According to r2SCAN, the (001) facet of Co2CuIrZr8 in C222 (outermost layer half a layer of Zr, subsurface Zr) has an averaged surface energy E_surf of 1.86 J/m^2 and a mean direction-averaged surface stress (tensile positive) of 1.6 N/m.

At the r2SCAN level, the (101) facet of AuCa5Zn2 in I4/mcm (outermost layer Ca, subsurface Ca and Zn and, on the other side, outermost layer Ca, subsurface Zn) shows an averaged surface energy E_surf of 0.70 J/m^2 and a mean direction-averaged surface stress (tensile positive) of 0.8 N/m.

At the r2SCAN level, the (10-11) facet of Pt3Sc4Zn in R-3m (outermost layer Zn, subsurface Sc and, on the other side, outermost layer Sc, subsurface Pt, Sc, Pt, Sc and Pt) shows an averaged surface energy E_surf of 1.50 J/m^2 and a mean direction-averaged surface stress (tensile positive) of 1.4 N/m.

At the r2SCAN level, the (110) facet of A15 AsV3 in Pm-3n (outermost layer half a layer of As, subsurface V) shows an averaged surface energy E_surf of 2.36 J/m^2 and a mean direction-averaged surface stress (tensile positive) of 2.7 N/m.